Simulation summary

CsRhSe2O8 [P-3, no. 147] by r2SCAN+SOC → spin splitting ΔEVB 0.00 meV, spin-splitting parameter α of the valence band 0.00 eV Å, CB spin splitting 0.00 meV, conduction band spin splitting parameter αc 0.00 eV Å
SnAu3P7 [P21/m, no. 11] by r2SCAN+SOC → spin splitting ΔEVB 0.00 meV, spin-splitting parameter α of the valence band 0.00 eV Å, CB spin splitting 0.00 meV, conduction band spin splitting parameter αc 0.00 eV Å
In3Tl2CsBr6 [C2/m, no. 12] by r2SCAN+SOC → spin splitting ΔEVB 0.00 meV, spin-splitting parameter α of the valence band 0.00 eV Å, CB spin splitting 0.00 meV, conduction band spin splitting parameter αc 0.00 eV Å
Li2TaO3 [C2/m] by r2SCAN+SOC → spin splitting ΔEVB 0.00 meV, spin-splitting parameter α of the valence band 0.00 eV Å, CB spin splitting 0.00 meV, conduction band spin splitting parameter αc 0.00 eV Å
C15H15Br2NO4 [P-1, no. 2] by r2SCAN+SOC → spin splitting ΔEVB 0.00 meV, spin-splitting parameter α of the valence band 0.00 eV Å, CB spin splitting 0.00 meV, conduction band spin splitting parameter αc 0.00 eV Å
LaAuZnP2 [P3m1] by r2SCAN+SOC → spin splitting ΔEVB 40 meV, spin-splitting parameter α of the valence band 0.92 eV Å, CB spin splitting 14 meV, conduction band spin splitting parameter αc 0.34 eV Å
C14H15BrClN3O3 [P-1, no. 2] by r2SCAN+SOC → spin splitting ΔEVB 0.00 meV, spin-splitting parameter α of the valence band 0.00 eV Å, CB spin splitting 0.00 meV, conduction band spin splitting parameter αc 0.00 eV Å
Bi2SeSI2 [Pm, no. 6] by r2SCAN+SOC → spin splitting ΔEVB 83 meV, CB spin splitting 12 meV, conduction band spin splitting parameter αc 0.38 eV Å
MoLa2Ba3O9 [P-3m1, no. 164] by r2SCAN+SOC → spin splitting ΔEVB 0.00 meV, spin-splitting parameter α of the valence band 0.00 eV Å, CB spin splitting 0.00 meV, conduction band spin splitting parameter αc 0.00 eV Å
GaCsCl4 [Pnma, no. 62] by r2SCAN+SOC → spin splitting ΔEVB 0.00 meV, spin-splitting parameter α of the valence band 0.00 eV Å, CB spin splitting 0.00 meV, conduction band spin splitting parameter αc 0.00 eV Å
MgRb2SiS4 [Fddd, no. 70] by r2SCAN+SOC → spin splitting ΔEVB 0.00 meV, spin-splitting parameter α of the valence band 0.00 eV Å, CB spin splitting 0.00 meV, conduction band spin splitting parameter αc 0.00 eV Å
C12N2Br2F8 [P21/c, no. 14] by r2SCAN+SOC → spin splitting ΔEVB 0.00 meV, spin-splitting parameter α of the valence band 0.00 eV Å, CB spin splitting 0.00 meV, conduction band spin splitting parameter αc 0.00 eV Å
SrBaLi2H6 [Fm-3m, no. 225] by r2SCAN+SOC → spin splitting ΔEVB 0.00 meV, spin-splitting parameter α of the valence band 0.00 eV Å, CB spin splitting 0.00 meV, conduction band spin splitting parameter αc 0.00 eV Å
Cu2GeSe3 [Cmc21, no. 36] by r2SCAN+SOC → spin splitting ΔEVB 38 meV, spin-splitting parameter α of the valence band 1.4 eV Å, CB spin splitting 22 meV, conduction band spin splitting parameter αc 1.1 eV Å
ordered CsBr0.25Cl0.75 [Pm-3m, no. 221] by r2SCAN+SOC → spin splitting ΔEVB 0.00 meV, spin-splitting parameter α of the valence band 0.00 eV Å, CB spin splitting 0.00 meV, conduction band spin splitting parameter αc 0.00 eV Å
Sn2Pt2ZrHf [Pm, no. 6] by r2SCAN+SOC → spin splitting ΔEVB 11 meV, CB spin splitting 8 meV, conduction band spin splitting parameter αc 0.15 eV Å
CePbRb2S4 [P2/m, no. 10] by r2SCAN+SOC → spin splitting ΔEVB 0.00 meV, spin-splitting parameter α of the valence band 0.00 eV Å, CB spin splitting 0.00 meV, conduction band spin splitting parameter αc 0.00 eV Å
YRbSiO4 [P21/m, no. 11] by r2SCAN+SOC → spin splitting ΔEVB 0.00 meV, spin-splitting parameter α of the valence band 0.00 eV Å, CB spin splitting 0.00 meV, conduction band spin splitting parameter αc 0.00 eV Å
Sr2AcGaO5 [I4/mcm] by r2SCAN+SOC → spin splitting ΔEVB 0.00 meV, spin-splitting parameter α of the valence band 0.00 eV Å, CB spin splitting 0.00 meV, conduction band spin splitting parameter αc 0.00 eV Å
Sr5Na2Cl12 [C2/m, no. 12] by r2SCAN+SOC → spin splitting ΔEVB 0.00 meV, spin-splitting parameter α of the valence band 0.00 eV Å, CB spin splitting 0.00 meV, conduction band spin splitting parameter αc 0.00 eV Å
CdPb2TeO6 [C2/c, no. 15] by r2SCAN+SOC → spin splitting ΔEVB 0.00 meV, spin-splitting parameter α of the valence band 0.00 eV Å, CB spin splitting 0.00 meV, conduction band spin splitting parameter αc 0.00 eV Å
LaYP2O8 [P-3m1, no. 164] by r2SCAN+SOC → spin splitting ΔEVB 0.00 meV, spin-splitting parameter α of the valence band 0.00 eV Å, CB spin splitting 0.00 meV, conduction band spin splitting parameter αc 0.00 eV Å
PbBiS2Br [P21/m] by r2SCAN+SOC → spin splitting ΔEVB 0.00 meV, spin-splitting parameter α of the valence band 0.00 eV Å, CB spin splitting 0.00 meV, conduction band spin splitting parameter αc 0.00 eV Å
Rb2ZnGe2O6 [C2221] by r2SCAN+SOC → spin splitting ΔEVB 0.00 meV, CB spin splitting 0.00 meV
Na2KCsI4 [P2/m, no. 10] by r2SCAN+SOC → spin splitting ΔEVB 0.00 meV, spin-splitting parameter α of the valence band 0.00 eV Å, CB spin splitting 0.00 meV, conduction band spin splitting parameter αc 0.00 eV Å
Tl2CuInF6 [Fm-3m] by r2SCAN+SOC → spin splitting ΔEVB 0.00 meV, spin-splitting parameter α of the valence band 0.00 eV Å, CB spin splitting 0.00 meV, conduction band spin splitting parameter αc 0.00 eV Å
SnCa2O2S2 [C2/m, no. 12] by r2SCAN+SOC → spin splitting ΔEVB 0.00 meV, spin-splitting parameter α of the valence band 0.00 eV Å, CB spin splitting 0.00 meV, conduction band spin splitting parameter αc 0.00 eV Å
Cs2K2OBr2 [I4/mmm] by r2SCAN+SOC → spin splitting ΔEVB 0.00 meV, spin-splitting parameter α of the valence band 0.00 eV Å, CB spin splitting 0.00 meV, conduction band spin splitting parameter αc 0.00 eV Å
Sr2TlKBr6 [R3, no. 146] by r2SCAN+SOC → spin splitting ΔEVB 13 meV, spin-splitting parameter α of the valence band 0.10 eV Å, CB spin splitting 33 meV, conduction band spin splitting parameter αc 0.26 eV Å
HgSrBr4 [I41/a, no. 88] by r2SCAN+SOC → spin splitting ΔEVB 0.00 meV, spin-splitting parameter α of the valence band 0.00 eV Å, CB spin splitting 0.00 meV, conduction band spin splitting parameter αc 0.00 eV Å
PaTlCl6 [C2/m, no. 12] by r2SCAN+SOC → spin splitting ΔEVB 0.00 meV, spin-splitting parameter α of the valence band 0.00 eV Å, CB spin splitting 0.00 meV, conduction band spin splitting parameter αc 0.00 eV Å
C11H10O4 [P-1, no. 2] by r2SCAN+SOC → spin splitting ΔEVB 0.00 meV, spin-splitting parameter α of the valence band 0.00 eV Å, CB spin splitting 0.00 meV, conduction band spin splitting parameter αc 0.00 eV Å